Calculated properties

When monoclinic Pt3PdSe8 in P2/m is calculated with rev-vdW-DF2, the unit cell volume is 270.5 Å³ and the number of formula units Z is 1.

When tetragonal NbAu2Ag in P4/mmm is calculated with GGA-PBEsol, the unit cell volume (Z = 1) is 67.84 Å³ and the volume per atom is 16.96 Å³.

When tetragonal YCu2Zn9 in I4_1/amd is calculated with r²SCAN, the unit cell volume is 705.6 Å³, the number of formula units Z is 4 and the volume per atom is 14.70 Å³.

We ran rev-vdW-DF2 on rhombohedral ZnInAsTe in R3m and found that its unit cell volume (hexagonal axes, Z = 3) is 348.4 Å³.

We ran r²SCAN on orthorhombic Ta2NiP in Amm2 and found that its unit cell volume is 114.0 Å³ and its number of atoms in the cell is 8.

When tetragonal SrAg2GeSi in I4mm is calculated with PET-OMat-S (machine-learned potential), the unit cell volume (10 atoms) is 212.7 Å³.

We ran r²SCAN on orthorhombic U2Re2Os in Cmcm and found that its unit cell volume (20 atoms) is 348.4 Å³.

We ran GGA-PBE on In3GaTe4 in I-42m and found that its unit cell volume is 518.8 Å³ and its number of atoms in the cell is 16.

We ran r²SCAN+rVV10 on triclinic MoNCl3 (molybdenum(VI) nitride trichloride) in P-1 and found that its unit cell volume (Z = 4) is 489.6 Å³.

We ran PET-OMat-S (machine-learned potential) on monoclinic Sc2S3 (discandium trisulfide) in P2_1/m and found that its unit cell volume is 220.7 Å³, its number of atoms in the cell is 10 and its volume per atom is 22.07 Å³.

When FrUTaO6 in P41 is calculated with r²SCAN, the unit cell volume (Z = 4) is 636.1 Å³ and the volume per atom is 17.67 Å³.

We ran PET-OMat-S (machine-learned potential) on rhombohedral Zn3InAlSe5S in R3 and found that its unit cell volume (hexagonal axes) is 820.3 Å³ and its number of formula units Z is 3.

When CrAu4 in I4/m is calculated with MACE-MPA-0 (machine-learned potential), the unit cell volume is 175.7 Å³ and the number of atoms in the cell is 10.

We ran PET-MAD-S 1.6 (machine-learned potential) on hexagonal Ru4RhPt in P-6m2 and found that its unit cell volume is 83.15 Å³ and its number of atoms in the cell is 6.

When monoclinic Sr7CdGa16Te16Se16 in P2 is calculated with HSEsol, the unit cell volume is 1636 Å³ and the number of formula units Z is 1.

We ran GGA-PBE on CuRhP in P-62m and found that its unit cell volume is 116.5 Å³ and its number of atoms in the cell is 9.